Computed values

Within r2SCAN+SOC, TiZrBi (I4/mmm) is found to have a volume of the unit cell of 267.3 Å³, a number of atoms in the cell of 12 and a volume per atom of 22.28 Å³.
κ-AlCo3C (Pm-3m) was studied in DFT (PBE), where its volume of the unit cell (5 atoms) equals 51.25 Å³ and its volume per atom equals 10.25 Å³.
RbKMg2H6 (P4/mmm) was studied in hybrid DFT (HSE06), where its volume of the unit cell equals 133.0 Å³, its number of formula units Z equals 1 and its volume per atom equals 13.30 Å³.
Within DFT (PBEsol), Mg6Pt2Ag (P-3m1) is found to have a volume of the unit cell of 157.0 Å³ and a number of atoms in the cell of 9.
Within DFT (r2SCAN), InAuSb2 (P-4m2) is found to have a volume of the unit cell of 253.7 Å³ and a number of atoms in the cell of 8.
Within DFT (PBEsol), B2AsP (Pmc2_1) is found to have a volume of the unit cell of 100.3 Å³, a number of formula units Z of 2 and a volume per atom of 12.54 Å³.
Within MACE-MPA-0 (machine-learned potential), Au2As (Fm-3m) is found to have a volume of the unit cell (Z = 4) of 248.8 Å³.
Within DFT (PBEsol), Zr3Os3BP2 (P-62m) is found to have a volume of the unit cell (Z = 1) of 130.1 Å³ and a volume per atom of 14.46 Å³.
Cs2CdPdF6 (Fm-3m) was studied in DFT (r2SCAN), where its volume of the unit cell equals 696.8 Å³ and its number of atoms in the cell equals 40.
LuIr4Au (F-43m) was studied in DFT (PBEsol), where its volume of the unit cell (24 atoms) equals 397.0 Å³ and its volume per atom equals 16.54 Å³.
Within DFT (PBEsol), In4N3BrCl2 (Cm) is found to have a volume of the unit cell of 426.5 Å³, a number of formula units Z of 2 and a volume per atom of 21.33 Å³.
Within DFT (PBEsol), BeZnSeTe (R3m) is found to have a volume of the unit cell (hexagonal axes) of 265.9 Å³, a number of atoms in the cell of 12 and a volume per atom of 22.16 Å³.
Li3Sc3Pd2PtSi3 (Imm2) was studied in DFT (PBEsol), where its volume of the unit cell equals 347.2 Å³ and its number of formula units Z equals 2.
Within DFT (r2SCAN), Mg3ZnGa (C2/m) is found to have a volume of the unit cell of 391.4 Å³ and a number of atoms in the cell of 20.
Within PET-OMat-S (machine-learned potential), Mo6Co7 (R-3m) is found to have a volume of the unit cell (hexagonal axes, Z = 3) of 493.1 Å³.
Pb6Ge4Se4TeS5 (Pm) was studied in DFT (r2SCAN), where its volume of the unit cell equals 530.0 Å³ and its number of formula units Z equals 1.
Within PET-OMAD-S (machine-learned potential), Zn2SSe (P3m1) is found to have a volume of the unit cell of 83.06 Å³, a number of formula units Z of 1 and a volume per atom of 20.77 Å³.
Within r2SCAN-L, MgZrIrNi (F-43m) is found to have a volume of the unit cell of 254.6 Å³ and a number of formula units Z of 4.
Within PET-OMAD-S (machine-learned potential), In7BAs8 (Pmm2) is found to have a volume of the unit cell (16 atoms) of 418.1 Å³.
Co3Cu2 (P3m1) was studied in MEAM (force field), where its volume of the unit cell equals 114.4 Å³, its number of atoms in the cell equals 10 and its volume per atom equals 11.44 Å³.
C8H12Ag2FeN4O2S2 (P2_1/c) was studied in r2SCAN+rVV10, where its volume of the unit cell (Z = 2) equals 715.5 Å³.
Within BEEF-vdW, Cs2TiBr4I2 (Immm) is found to have a volume of the unit cell of 754.5 Å³ and a number of formula units Z of 2.
Within DFT (PBE), Pd (Fm-3m) is found to have a volume of the unit cell of 61.26 Å³ and a number of atoms in the cell of 4.
CuHgSCl (Pbam) was studied in r2SCAN+rVV10, where its volume of the unit cell equals 343.5 Å³, its number of atoms in the cell equals 16 and its volume per atom equals 21.47 Å³.